Calculated properties

Calculations on Bi₇Ga₂O₁₁ (Aem2) (wavelength: 555, thickness: 200) with DFT-r2SCAN yield a redness a* of 1, a yellowness b* of -6, a chroma C* of 6, a share of sunlight that a flat surface absorbs of 72 %, a transmittance of daylight through a film 200 nm thick of 6 % and a width of the hyperbolic range of photon energy of 0.66 eV.